DFT results

We ran Boltzmann equation in the hybrid HSE06, with Cu's mass set to 8 on YCuO2 [Pnnm] (temperature: 300, mass of: Cu, mass: 8.0) and found that its κC/(κP + κC) at T = 300 K (phonon BTE, HSE06, mass substitution on one element) is 3.85 %, its relative contribution of four-phonon processes to the scattering of heat-carrying modes at 300 K, from the HSE06 Boltzmann transport equation with the atomic mass of one element modified is 10.3 %, its median mean free path for heat conduction at 300 K from the phonon Boltzmann equation with HSE06 and a modified mass for one element is 12.6 nm, its κ_lat(300 K) along the a axis from the BTE with HSE06 force constants and mass substitution on one element is 4.64 W/(m K), its b-axis lattice thermal conductivity κ_lat at 300 K with mass substitution on one element (HSE06, phonon BTE) is 5.49 W/(m K) and its HSE06 phonon thermal conductivity in the c direction at 300 K from the Boltzmann transport equation with the mass of one atomic species changed is 7.55 W/(m K).

When ilmenite-type magnesium metastannate [R-3, rhombohedral] (temperature: 300, grain: 20, mass of: Mg, mass: 118.7) is calculated with Boltzmann equation in the hybrid HSE06, with Mg's mass set to 118.7, the κC/(κP + κC) at T = 300 K (phonon BTE, HSE06, mass substitution on one element) is 2.31 %, the relative contribution of four-phonon processes to the scattering of heat-carrying modes at 300 K, from the HSE06 Boltzmann transport equation with the atomic mass of one element modified is 5.9 %, the median mean free path for heat conduction at 300 K from the phonon Boltzmann equation with HSE06 and a modified mass for one element is 77.0 nm, the κ_lat(300 K) along the a axis from the BTE with HSE06 force constants and mass substitution on one element is 10.71 W/(m K), the b-axis lattice thermal conductivity κ_lat at 300 K with mass substitution on one element (HSE06, phonon BTE) is 10.71 W/(m K) and the HSE06 phonon thermal conductivity in the c direction at 300 K from the Boltzmann transport equation with the mass of one atomic species changed is 9.82 W/(m K).

When ordered Cd0.25Zn0.75O [P3m1, trigonal] (temperature: 300, mass of: Cd, mass: 24.3) is calculated with Boltzmann equation in the hybrid HSE06, with Cd's mass set to 24.3, the κC/(κP + κC) at T = 300 K (phonon BTE, HSE06, mass substitution on one element) is 0.83 %, the relative contribution of four-phonon processes to the scattering of heat-carrying modes at 300 K, from the HSE06 Boltzmann transport equation with the atomic mass of one element modified is 9.7 %, the median mean free path for heat conduction at 300 K from the phonon Boltzmann equation with HSE06 and a modified mass for one element is 62.2 nm, the κ_lat(300 K) along the a axis from the BTE with HSE06 force constants and mass substitution on one element is 24.16 W/(m K), the b-axis lattice thermal conductivity κ_lat at 300 K with mass substitution on one element (HSE06, phonon BTE) is 24.16 W/(m K) and the HSE06 phonon thermal conductivity in the c direction at 300 K from the Boltzmann transport equation with the mass of one atomic species changed is 17.35 W/(m K).